{"formula": "Ba5In2O2", "sg": "C2/m", "xc": "r2SCAN+rVV10", "computed energy gap [eV]": 0.00}
{"formula": "KCu4AsS4", "sg": "P2_1", "case": "vacancy on the S sublattice, at (0.34, 0.44, 0.95), Wyckoff 2a", "xc": "r2SCAN with HSE06 band edges", "remark": "further charges may be stable", "number of unpaired electrons (q = +1)": 1, "number of unpaired electrons (q = 0)": 0.00}
{"formula": "Ag3CrTi3S8", "sg": "R-3m", "xc": "r2SCAN", "mean Bader charge on silver atoms [e]": 0.54, "mean Bader charge on chromium atoms [e]": 1.40, "mean Bader charge on titanium atoms [e]": 1.78, "mean Bader charge on sulfur atoms [e]": -1.05}
{"formula": "MgSn2O5", "sg": "Cmcm", "case": "at 300 K", "xc": "r2SCAN", "κ_lat (a axis) [W m-1 K-1]": 11, "phonon thermal conductivity along b [W m-1 K-1]": 10, "phonon thermal conductivity parallel to c [W m-1 K-1]": 12}
{"formula": "chalcopyrite GaAlAs2", "sg": "I-42d", "xc": "r2SCAN+SOC", "intrinsic a-axis conductivity normalised by the relaxation time τ at 900 K [×10¹⁸ per Ω m s]": 0.00035, "c-axis electrical conductivity per relaxation time σ/τ of the undoped material at 900 K [×10¹⁸ per Ω m s]": 0.00034}
{"formula": "ErRhSn", "sg": "P-62m", "xc": "r2SCAN", "zz component of the Sn electric-field-gradient tensor in its principal axis system [×10²¹ V/m²]": -9.04, "electric field gradient asymmetry η at the tin nucleus": 0.79}
{"formula": "Ba3CeMn2O9", "sg": "P-3m1", "xc": "HSE06", "computed energy gap [eV]": 2.98}
{"formula": "Nb3VMn2", "sg": "P4/mmm", "xc": "r2SCAN", "ΔH_f [eV/atom]": 0.03}
{"formula": "TiVS4", "sg": "P2/m", "xc": "HSE06+D3(BJ)", "average volume per atom [Å3/atom]": 17.3}
{"formula": "Ag5AtF4", "sg": "C2/m", "xc": "HSE06", "computed energy gap [eV]": 0.33}
{"formula": "Sr2Fe2O5", "sg": "Fmmm", "xc": "r2SCAN+U", "second-order elastic constant C11 [GPa]": 196, "second-order elastic constant C12 [GPa]": 70.4, "second-order elastic constant C13 [GPa]": 95.1, "second-order elastic constant C22 [GPa]": 165, "second-order elastic constant C23 [GPa]": 107, "second-order elastic constant C33 [GPa]": 203}
{"formula": "stibnite antimony trisulfide", "sg": "Pnma", "case": "conduction electrons", "xc": "r2SCAN+SOC", "Seebeck coefficient (1e+18 cm⁻³ doping, 300 K) [μV/K]": -534, "Seebeck coefficient (1e+19 cm⁻³ doping, 300 K) [μV/K]": -338, "Seebeck coefficient (1e+20 cm⁻³ doping, 300 K) [μV/K]": -152, "Seebeck coefficient (1e+21 cm⁻³ doping, 300 K) [μV/K]": -23}
{"formula": "MnCu4In", "sg": "P6_3mc", "xc": "r2SCAN", "average QTAIM atomic volume of Mn [Å3]": 12.8, "average QTAIM atomic volume of Cu [Å3]": 13.0, "average QTAIM atomic volume of In [Å3]": 17.6}
{"formula": "NaMnInF6", "sg": "P4_2nm", "xc": "r2SCAN+U", "energy above the convex hull [meV per atom]": 0.0, "theoretical density [g/cm^3]": 4.10}
{"formula": "Na3Bi", "sg": "P-3c1", "case": "Na vacancy, site 12g at 0.02 0.35 0.42, in the growth that favours it most", "xc": "r2SCAN+rVV10 with HSE06 band edges", "formation energy in the 0 charge state with the Fermi level at the valence band maximum [eV]": 0.95, "formation energy in the -1 charge state with the Fermi level at the valence band maximum [eV]": 1.02}
{"formula": "Tl2AgZnF6", "sg": "I4/mmm", "xc": "r2SCAN", "abs(m_spin) on Ag (SOC) [Bohr magnetons]": 0.53}
{"formula": "PdNiSi", "sg": "P4/nmm", "xc": "LDA", "average volume per atom [Å3/atom]": 12.2}
{"formula": "Mo3Te4", "sg": "R-3", "xc": "r2SCAN", "elastic compliance sum S11 + S12 at 0 K [1/TPa]": 21.0, "compliance coefficient S13 (0 K) [1/TPa]": -12.1, "compliance coefficient S33 (0 K) [1/TPa]": 33.9}
{"formula": "CdSnGeAsP", "sg": "P1", "xc": "r2SCAN", "4d orbital population per Cd atom (occupied states)": 10, "band center ε_4d − E_F of occupied Cd states [eV]": -9.35, "5s orbital population per Sn atom (occupied states)": 1.5, "band center ε_5s − E_F of occupied Sn states [eV]": -7.35, "5p orbital population per Sn atom (occupied states)": 2.4, "band center ε_5p − E_F of occupied Sn states [eV]": -3.78}
{"formula": "La2Ni2GeP", "sg": "P-6m2", "xc": "r2SCAN", "shear modulus G [GPa]": 41.0, "elastic modulus (E) [GPa]": 109, "Poisson ratio": 0.32, "theoretical density [g/cm^3]": 6.84, "bulk modulus [GPa]": 102, "universal anisotropy index (5G_V/G_R + K_V/K_R − 6)": 0.15}
{"formula": "Ba4Ag3Au", "sg": "Pmm2", "xc": "r2SCAN", "ρλ figure of merit along the worst transport axis [×10⁻¹⁶ Ω m²]": 35.3}
{"formula": "Hf10NiSnSb4", "sg": "I422", "xc": "r2SCAN", "intensity reflection coefficient at 450 nm [%]": 40, "intensity reflection coefficient at 550 nm [%]": 46, "intensity reflection coefficient at 633 nm [%]": 52, "intensity reflection coefficient at 650 nm [%]": 54}
{"formula": "Al4SSe5", "sg": "C2/m", "xc": "EV93", "electron effective mass m* [m0]": 0.20}
{"formula": "RbNiPu2S4", "sg": "Cmcm", "xc": "r2SCAN", "4p orbital population per Rb atom (occupied states)": 6.0, "band center ε_4p − E_F of occupied Rb states [eV]": -11.44, "3d orbital population per Ni atom (occupied states)": 8.7, "band center ε_3d − E_F of occupied Ni states [eV]": -1.83, "6d orbital population per Pu atom (occupied states)": 2.1, "5f orbital population per Pu atom (occupied states)": 5.3}